HSE06 run on LiBaBi [P6_3/mmc] finished: unit cell volume = 199.9 Å³, number of formula units Z = 2
r2SCAN run on defect chalcopyrite ZnGa2Te4 finished: unit cell volume = 430.8 Å³, number of formula units Z = 2